Simulation summary

tetragonal La2Al (No. 123) was studied in MACE-MPA-0 (machine-learned potential), where its cell volume (Z = 2) equals 183.1 Å³.

tetragonal MnLaSi (No. 129) was studied in DFT-PBEsol, where its cell volume equals 118.1 Å³ and its number of formula units Z equals 2.

orthorhombic ZnGe2P (No. 25) was studied in DFT (r2SCAN), where its cell volume equals 84.00 Å³ and its number of formula units Z equals 1.

Within DFT-PBEsol, orthorhombic Ni3CoFe4 (No. 42) (remark: not the ground state) is found to have a cell volume of 335.7 Å³ and a number of atoms in the cell of 32.

Mn2FeGaN (C2/m) was studied in DFT (r2SCAN), where its cell volume equals 119.6 Å³ and its number of atoms in the cell equals 10.

Within PET-OMat-S (machine-learned potential), monoclinic Pt4Co2Ni2Fe (No. 8) is found to have a cell volume (Z = 2) of 238.0 Å³.

Within LAK, rhombohedral AlInZn3O6 (No. 160) is found to have a cell volume (hexagonal axes, Z = 3) of 389.7 Å³ and a volume per atom of 11.81 Å³.

Within r²SCAN+rVV10, Ba3P4 (Fdd2) is found to have a cell volume (56 atoms) of 1670 Å³.

Within DFT (r2SCAN), monoclinic Ti2Cu2O5 (No. 3) is found to have a cell volume of 861.1 Å³, a number of atoms in the cell of 72 and a volume per atom of 11.96 Å³.

Sc2AgAu (P4/mmm) was studied in DFT (r2SCAN), where its cell volume (Z = 1) equals 78.28 Å³ and its volume per atom equals 19.57 Å³.

hexagonal Ti3C2Ge (No. 194) was studied in DFT (LDA), where its cell volume (12 atoms) equals 140.4 Å³.

Cs4TaNb3N8 (P-4) was studied in DFT-PBEsol, where its cell volume equals 331.2 Å³, its number of atoms in the cell equals 16 and its volume per atom equals 20.70 Å³.

Within DFT-PBEsol, Zn6SSe4Te (P3m1) is found to have a cell volume of 272.6 Å³ and a number of formula units Z of 1.

Within DFT (r2SCAN), trigonal YScO3 (No. 156) is found to have a cell volume (Z = 1) of 61.78 Å³.

Within DFT (r2SCAN), monoclinic Ni2CaF6 (No. 12) is found to have a cell volume of 227.9 Å³ and a number of formula units Z of 2.

Within revPBE, hexagonal NbP (No. 187) is found to have a cell volume of 32.34 Å³ and a number of atoms in the cell of 2.

monoclinic TaLi3O4 (No. 15) was studied in DFT (r2SCAN), where its cell volume (32 atoms) equals 297.0 Å³.

tetragonal AgNaO (No. 123) was studied in SevenNet-l3i5 (machine-learned potential), where its cell volume (3 atoms) equals 48.14 Å³.

Within DFT (r2SCAN), monoclinic SnPb3SSe3 (No. 8) is found to have a cell volume of 455.0 Å³ and a number of formula units Z of 2.

orthorhombic In2BaTe2Se2 (No. 22) was studied in r²SCAN+rVV10, where its cell volume (28 atoms) equals 965.7 Å³.

Within DFT-PBEsol, Hf3Ti3CoSb2 (P-62m) is found to have a cell volume (9 atoms) of 166.9 Å³.

Within DFT-PBEsol, monoclinic ZrHf7C4S2O2 (No. 6) is found to have a cell volume of 213.0 Å³ and a number of atoms in the cell of 16.

monoclinic Zn4Li4As3P (No. 8) was studied in DFT-PBEsol, where its cell volume equals 380.7 Å³, its number of formula units Z equals 2 and its volume per atom equals 15.86 Å³.

D03-ordered AlFe3 was studied in DFT-PBEsol, where its cell volume equals 183.8 Å³ and its number of atoms in the cell equals 16.

2H-NbSe2 was studied in DFT (LDA), where its cell volume equals 125.3 Å³ and its number of formula units Z equals 2.

tetragonal V4Ta3Hf5 (No. 107) was studied in DFT (r2SCAN), where its cell volume equals 436.5 Å³, its number of formula units Z equals 2 and its volume per atom equals 18.19 Å³.

triclinic Mg6S2Te3Se (No. 1) was studied in HISS, where its cell volume (12 atoms) equals 338.2 Å³ and its volume per atom equals 28.18 Å³.

Ba2LiCu (P4/mmm) was studied in DFT (r2SCAN), where its cell volume equals 144.9 Å³, its number of formula units Z equals 1 and its volume per atom equals 36.21 Å³.

Within r²SCAN+D4, monoclinic LiGeSeS (No. 14) is found to have a cell volume of 370.2 Å³ and a number of formula units Z of 4.

rhombohedral La6SeSO6 (No. 146) was studied in hybrid DFT (HSE06), where its cell volume (hexagonal axes) equals 893.9 Å³ and its number of formula units Z equals 3.

Within PET-OMat-S (machine-learned potential), orthorhombic K4CsCl5 (No. 71) is found to have a cell volume of 701.2 Å³ and a number of formula units Z of 2.

B3 TiN was studied in DFT-PBEsol, where its cell volume (8 atoms) equals 94.39 Å³.